Computed values

Task: estimate the DFT (r2SCAN) result for Mg8HfSi7F48 (R-3).
Answer: cell volume (hexagonal axes) 2229 Å³, number of atoms in the cell 192 and volume per atom 11.61 Å³

Q: What does DFT (r2SCAN) give for orthorhombic LaBiS2Cl2 (Pmn2_1, #31)?
A: The cell volume (Z = 2) is 324.2 Å³.

Q: What does DFT-PBEsol give for tetragonal Ti2HfCN2 (I4/mmm, #139)?
A: The unit cell volume is 124.3 Å³ and the number of atoms in the cell is 12.

Task: estimate the DFT (r2SCAN) result for tetragonal sodium alanate.
Answer: cell volume 269.0 Å³ and number of atoms in the cell 24